## copper(II) uranate in P2₁/c, #14
r2SCAN meta-GGA results
phonon cutoff frequency: 818 cm-1
maximum longitudinal phonon frequency at the Gamma point: 818 cm-1
DOS-weighted average phonon frequency ωav: 317 cm-1
θD (from mean phonon frequency): 607 K
largest gap in the phonon spectrum: 116 cm-1
zero-point vibrational energy: 58.9 meV per atom